DFT results

Task: estimate the r2SCAN meta-GGA result for Pr2Ga [Pnma].
Answer: worst-axis ρ0λ 34.3 ×10⁻¹⁶ Ω m²

Q: What does r²SCAN+rVV10 with HSE06 band edges give for the Bi(0001)–ML BiOI interface (remark: this method failed a lab check: a barrier's change between two contacts, against spectra)?
A: The hole Schottky barrier is 2.38 eV.

Q: What does r2SCAN meta-GGA give for tetragonal Al2 As1 Cu1 Se2 [#119]?
A: The bulk modulus K is 73 GPa.

Q: What does r²SCAN + spin-orbit coupling give for holes in BaSrAg2Se2F2 [P4mm]?
A: The (PF/τ)_max (300 K, abs(S) ≥ 100 μV/K) is 6.0 ×10¹⁰ W/(m K² s).

Task: estimate the r²SCAN+rVV10 shifted to the HSE06 gap result for triclinic C21H13BF2N2S [#2].
Answer: refractive index at 589 nm in a direction 39° from the b axis 1.70, real part of the refractive index at 589 nm with the electric field 40° off the a axis 2.20 and principal index of refraction at λ = 589 nm with vibration direction 34° from c 5.84

Task: estimate the r²SCAN+rVV10 result for Ir(111) bonded to YF3(001) (β-YF3 structure).
Answer: interface spacing 2.23 Å

Task: estimate the r2SCAN meta-GGA result for hexagonal Eu1 Hg3 [#194].
Answer: absorption cross section per unit volume of a small sphere in water from 400 to 700 nm 24 μm²/μm³ and absorption cross section per unit volume of a small sphere in water from 700 to 1350 nm 4.7 μm²/μm³

Q: What does rMS-RPBEl give for CaMnAlIn2 [P4/mmm] (remark: not the ground state; doubtful)?
A: The electronic density of states near the Fermi level (within about 0.2 eV) is 0.314 states/eV per atom.

Q: What does evGW0@PBEsol give for monoclinic C1 K1 N5 O2 [#9]?
A: The calculated E_gap is 6.85 eV.

Task: estimate the r²SCAN + spin-orbit coupling result for electron transport in monoclinic Al2 Se5 [#12].
Answer: 900 K Seebeck coefficient when doped to 1e+18 carriers per cubic centimeter -631 μV/K, 900 K Seebeck coefficient when doped to 1e+19 carriers per cubic centimeter -433 μV/K, 900 K Seebeck coefficient when doped to 1e+20 carriers per cubic centimeter -239 μV/K and 900 K Seebeck coefficient when doped to 1e+21 carriers per cubic centimeter -58 μV/K

Task: estimate the r²SCAN+U result for Cs2UCl7 [C2/c].
Answer: site-projected magnetic moment of U 1.09 μB

Task: estimate the HSEsol result for Mg31BAsSe31 [R3m].
Answer: calculated E_gap 2.59 eV